With HSE, we obtain for electrons trapped by the film itself in a-SiN₁.₃₃₃ (⟨…⟩ over sites) (remark: this method failed its lab check in oxides; a learned potential made the glass) an effective correlation energy U (charge -1) of -0.03 eV.
Calculations on Mn at the Ti position (MnTi) in a-TiO₂ (⟨…⟩ over sites) with HSE (remark: this method failed its lab check; a learned potential made the glass) yield an effective correlation energy U (charge -1) of 0.97 eV.
With HSE, we obtain for vanadium at the Zr position in a-ZrSiO₄ (⟨…⟩ over sites) (remark: this method failed its lab check; a learned potential made the glass) an effective correlation energy U (charge 0) of 1.27 eV and an effective correlation energy U (charge -1) of 1.83 eV.